First-principles data

Compound, Space group, System, Functional, Remark, Result
W3B2, Immm, -, DFT (r2SCAN), -, Vzz(B) 0.51 ×10²¹ V/m²; EFG asymmetry parameter η at the B site 0.25; magnitude of the B quadrupole coupling constant 0.496 MHz; highest-frequency B NQR line 0.251 MHz
amorphous Hf61La29Al10 oxide, -, -, r2SCAN+rVV10, a learned potential made the glass, density 7.876 g cm⁻³; E 119.454 GPa; mean cation coordination number 6.372; average bond length d_avg 2.211 Å; energy of formation ΔEf -3.705 eV atom⁻¹
Na2ScBiSe2S2, P2/m, -, DFT (LDA), doubtful, effective mass of electrons 0.75 m_e
MgCu2SnOSe3, Cm, -, MACE-MPA-0 (machine-learned potential), -, lowest Γ-point phonon frequency excluding acoustic modes (imaginary reported as negative) 51.52 cm⁻¹
Ba2PtBi5, I4mm, -, r2SCAN+rVV10, -, calculated E_gap 0.00 eV
Zr6RhS2, Pnnm, -, DFT (r2SCAN), -, Vzz(Rh) 17.7 ×10²¹ V/m²; EFG asymmetry parameter η at the Rh site 0.24
Ti4PdS8 (001), I-4m2, 9.9 Å slab, MACE-MPA-0 (machine-learned potential), -, surface energy per unit area 0.27 J/m2
α-chromium sesquioxide, -, -, r2SCAN with spin–orbit coupling, -, orbital magnetic moment of chromium with spins along c -0.023 μ_B; orbital magnetic moment of chromium with spins along the a axis -0.023 μ_B